Calculated properties

r2SCAN+rVV10 gives the 2D heterostructure Mo0.25W0.75Te2/MoS2 an interlayer binding energy per unit area of 17.65 meV Å⁻², a van der Waals gap of 3.628 Å and an interface dipole Δ of -0.11 eV. r2SCAN+rVV10 gives the 2D heterostructure Mo0.5W0.5Te2/WS2 an interlayer binding energy per unit area of 17.53 meV Å⁻², a van der Waals gap of 3.678 Å and an interface dipole Δ of -0.052 eV. r2SCAN+rVV10 gives the 2D heterostructure MoTeS/Mo0.25W0.75Se2 an interlayer binding energy per unit area of 17.59 meV Å⁻², a van der Waals gap of 3.429 Å and an interface dipole Δ of 0.088 eV. r2SCAN+rVV10 predicts that the 2D heterostructure WTeSe/PtTe2 has an interlayer binding energy per unit area of 15.96 meV Å⁻², a van der Waals gap of 3.634 Å and an interface dipole Δ of 0.036 eV. r2SCAN+rVV10 predicts that the 2D heterostructure HfNBr/GaGeTe has an interlayer binding energy per unit area of 13.03 meV Å⁻², a van der Waals gap of 3.654 Å and an interface dipole Δ of -0.092 eV. r2SCAN+rVV10 gives the 2D heterostructure MoTeSe/CdPSe3 an interlayer binding energy per unit area of 15.42 meV Å⁻², a van der Waals gap of 3.511 Å and an interface dipole Δ of 0.083 eV. r2SCAN+rVV10 predicts that the 2D heterostructure GeBi2Te4/MoSeTe has an interlayer binding energy per unit area of 15.76 meV Å⁻² and a van der Waals gap of 3.84 Å. r2SCAN+rVV10 predicts that ZrS3 on GeI2 has an interlayer binding energy per unit area of 12.95 meV Å⁻², a van der Waals gap of 3.536 Å and an interface dipole Δ of 0.017 eV. r2SCAN+rVV10 predicts that PtSeS on PtS2 has an interlayer binding energy per unit area of 14.9 meV Å⁻², a van der Waals gap of 3.30 Å and an interface dipole Δ of 0.0261 eV. r2SCAN+rVV10 predicts that the 2D heterostructure BN/GeSe has an interlayer binding energy per unit area of 16.8 meV Å⁻², a van der Waals gap of 3.44 Å and an interface dipole Δ of -0.224 eV. r2SCAN+rVV10 gives the 2D heterostructure SnS/SnS2 (remark: unreliable, as it has next to no gap) an interlayer binding energy per unit area of 15.97 meV Å⁻², a van der Waals gap of 3.315 Å and an interface dipole Δ of -0.25 eV. r2SCAN+rVV10 predicts that the 2D heterostructure InSe/PdSe2 has an interlayer binding energy per unit area of 13.0 meV Å⁻², a van der Waals gap of 3.31 Å and an interface dipole Δ of -0.0409 eV. r2SCAN+rVV10 predicts that the 2D heterostructure MgAl2Se4/HfNI has an interlayer binding energy per unit area of 13.29 meV Å⁻², a van der Waals gap of 3.716 Å and an interface dipole Δ of -0.005 eV.